DFT results

indium monosulfide (#160), -3.6% biaxial strain in the (0001) plane
functional: r2SCAN+D3(BJ)
E_strain: 23.81 meV/atom
mean biaxial stress (tension positive): -4.184 GPa

ordered Mg0.4Cd0.6Te (#160), -2% biaxial strain in the (10-10) plane
functional: DFT-PBEsol
E_strain: 4.852 meV/atom
mean biaxial stress (tension positive): -1.144 GPa

ordered KNa0.5Li0.5S0.5Se0.5 (#25), +1% biaxial strain in the (100) plane, other dimensions held
functional: DFT-PBEsol
E_strain: 0.929 meV/atom
mean biaxial stress (tension positive): 0.586 GPa

ordered PbSe0.8Te0.2 (#12), +0.75% uniaxial strain along [001]
functional: GFN1-xTB (tight binding)
E_strain: 0.246 meV/atom
uniaxial normal stress (compression negative): 0.399 GPa

Hg2CdS2Se (#160), -0.75% biaxial strain in the (0001) plane
functional: WC
E_strain: 0.835 meV/atom
mean biaxial stress (tension positive): -0.661 GPa

PbNiH6 (#166), +2.4% biaxial strain in the (10-10) plane
functional: DFT (r2SCAN)
E_strain: 2.383 meV/atom
mean biaxial stress (tension positive): 1.922 GPa

Al3AsSb2 (#156), -0.8% biaxial strain in the (0001) plane
functional: DFT (LDA)
E_strain: 1.400 meV/atom
mean biaxial stress (tension positive): -1.071 GPa

BAlN2 (#29), +3% biaxial strain in the (001) plane, other dimensions held
functional: PET-OMAD-S (machine-learned potential)
E_strain: 28.64 meV/atom
mean biaxial stress (tension positive): 18.29 GPa

Al5NiAgBa (#12), -1.5% uniaxial strain along [010]
functional: PET-MAD-S 1.6 (machine-learned potential)
E_strain: 1.657 meV/atom
uniaxial normal stress (compression negative): -1.759 GPa

Au3Zr (#59), -3% biaxial strain in the (010) plane
functional: EAM (force field)
remark: doubtful: it relaxed to a cell whose proportions differ from the given one's by over 8%
E_strain: 11.60 meV/atom
mean biaxial stress (tension positive): -2.721 GPa

laitakarite (Bi4Se3) (R-3m), -4.5% uniaxial strain along [1-100]
functional: r2SCAN+D3(BJ)
E_strain: 8.573 meV/atom
uniaxial normal stress (compression negative): -1.998 GPa

InAlP2 (P-4m2), +1.5% biaxial strain in the (100) plane
functional: DFT-PBEsol
E_strain: 4.704 meV/atom
mean biaxial stress (tension positive): 2.184 GPa

cubic calcium metasilicate perovskite, +4.5% biaxial strain in the (110) plane, other dimensions held
functional: CHGNet 0.3.0+D3(BJ) (machine-learned potential)
E_strain: 54.79 meV/atom
mean biaxial stress (tension positive): 20.07 GPa

ordered BiSbS1.5Te1.5 (#166), +4.5% shear strain between [1-100] and [0001]
functional: PET-MAD-S 1.6+D3(BJ) (machine-learned potential)
E_strain: 3.818 meV/atom
shear stress: 0.929 GPa

ordered Cd0.75Hg0.25S0.25Te0.75 (#156), -0.5% uniaxial strain along [11-20]
functional: DFT (LDA)
E_strain: 0.071 meV/atom
uniaxial normal stress (compression negative): -0.155 GPa

Mg3BeTe4 (#8), -0.5% uniaxial strain along [010]
functional: SCAN+rVV10
E_strain: 0.117 meV/atom
uniaxial normal stress (compression negative): -0.238 GPa

Al3FeSc4 (#123), +0.8% biaxial strain in the (001) plane
functional: DFT (r2SCAN)
remark: doubtful
E_strain: 0.877 meV/atom

Ti2LaKO6 (#12), +2% uniaxial strain along [010], other dimensions held
functional: MACE-MPA-0 (machine-learned potential)
E_strain: 3.397 meV/atom
uniaxial normal stress (compression negative): 3.140 GPa

Ba6S5Te (#12), +6.75% shear strain between [001] and [010]
functional: DFT (r2SCAN)
E_strain: 11.91 meV/atom
shear stress: 1.617 GPa

PdRb2F3Cl (#38), +6.75% shear strain between [001] and [010]
functional: SevenNet-l3i5 (machine-learned potential)
E_strain: 4.073 meV/atom
shear stress: 0.784 GPa

In3AgSb2Te2 (#115), +1% biaxial strain in the (001) plane
functional: BLYP
E_strain: 0.957 meV/atom
mean biaxial stress (tension positive): 0.405 GPa

Mo2PbSrO8 (#82), -0.8% uniaxial strain along [001]
functional: OFR2
E_strain: 0.258 meV/atom
uniaxial normal stress (compression negative): -0.600 GPa

Mg2SrAs2 (#164), +4.5% uniaxial strain along [0001], other dimensions held
functional: PET-OMAD-S (machine-learned potential)
E_strain: 11.98 meV/atom
uniaxial normal stress (compression negative): 3.406 GPa

MgHgZn2TeSe3 (Cm), -3% biaxial strain in the (001) plane
functional: PET-OMat-S (machine-learned potential)
E_strain: 8.662 meV/atom
mean biaxial stress (tension positive): -1.720 GPa